{"compound": "Ba3Cu3Ge20", "space_group": "Pm-3n, cubic", "method": "r2SCAN+rVV10", "total magnetic moment [μB per formula unit]": 0.00}
{"compound": "HfSnS3", "space_group": "Pnma, orthorhombic", "method": "DFT-PBE", "total magnetic moment [μB per formula unit]": 0.00}
{"compound": "CrTi2S4", "space_group": "C2/m, monoclinic", "method": "DFT-r2SCAN", "total magnetic moment [μB per formula unit]": 0.00}
{"compound": "YPO4", "space_group": "P-4m2, tetragonal", "method": "DFT-r2SCAN", "total magnetic moment [μB per formula unit]": 0.00}
{"compound": "CsCaCo4As4", "space_group": "P4/mmm, tetragonal", "method": "DFT-r2SCAN", "total magnetic moment [μB per formula unit]": 0.00}
{"compound": "Ti4AlO2", "space_group": "P6_3/mmc, hexagonal", "method": "DFT-r2SCAN", "total magnetic moment [μB per formula unit]": 0.00}
{"compound": "NaSrP", "space_group": "P-62m, hexagonal", "method": "r2SCANh", "total magnetic moment [μB per formula unit]": 0.00}
{"compound": "Al2S3", "space_group": "R-3c, rhombohedral", "method": "r2SCAN+rVV10", "total magnetic moment [μB per formula unit]": 0.00}
{"compound": "Nb3CrN3", "space_group": "Immm, orthorhombic", "method": "DFT-PBEsol", "remark": "another spin order may be lower", "total magnetic moment [μB per formula unit]": 0.52}
{"compound": "CaMg2Bi2", "space_group": "P-3m1, trigonal", "method": "DFT-HSE06", "total magnetic moment [μB per formula unit]": 0.00}
{"compound": "Sb2O(SO4)2", "space_group": "C2/c, monoclinic", "method": "DFT-r2SCAN", "total magnetic moment [μB per formula unit]": 0.00}
{"compound": "Sr4CdO5", "space_group": "I4/m, tetragonal", "method": "DFT-r2SCAN", "total magnetic moment [μB per formula unit]": 0.00}